Simulation summary

We ran DFT (r2SCAN) on Zn3NbTi4 [Pmmm] and found that its hull distance is 27 meV atom⁻¹, its E_coh is 3.87 eV atom⁻¹, its DOS(E_F) is 0.70 per eV per atom, its unrenormalised electronic heat capacity coefficient is 13.20 mJ/(mol K²) and its D_calc is 6.27 g/cm³.